1. HfMnIr2 in No. 225: r2SCAN conventional cell volume 253.9 Å³, number of formula units Z 4, volume per atom 15.87 Å³
2. Ti2MoB6 in No. 191: PBEsol conventional cell volume (9 atoms) 75.65 Å³, volume per atom 8.405 Å³
3. Mo2NiRh9 in No. 2: r2SCAN conventional cell volume 165.0 Å³, number of formula units Z 1
4. RuPoBr6 in R3: r2SCAN+rVV10 conventional cell volume (hexagonal axes, 24 atoms) 728.2 Å³, volume per atom 30.34 Å³
5. CdHgSSe in No. 156: RPBE conventional cell volume 120.3 Å³, number of formula units Z 1
6. β-PbO in No. 57: HSE06+D3 conventional cell volume 160.6 Å³, number of atoms in the cell 8, volume per atom 20.08 Å³
7. SiC in No. 44: SCAN0 conventional cell volume (Z = 4) 88.61 Å³, volume per atom 11.08 Å³
8. CoAgNi in P3m1: MACE-MPA-0 (machine-learned potential) conventional cell volume (3 atoms) 40.34 Å³